Simulation summary

MACE-MPA-0 (machine-learned potential) gives Pt5Ni (Pm, no. 6) a cell volume of 90.88 Å³ and a number of atoms in the cell of 6.

GFN1-xTB (tight binding) gives InGaN2 (R3m, no. 160) a cell volume (hexagonal axes) of 179.3 Å³, a number of formula units Z of 3 and a volume per atom of 14.94 Å³.

r²SCAN predicts that Cr5C2 (C2/c, no. 15) has a cell volume of 271.0 Å³ and a number of atoms in the cell of 28.

GGA-PBEsol gives InGa3Al2As6 (P3m1) a cell volume (Z = 1) of 283.8 Å³ and a volume per atom of 23.65 Å³.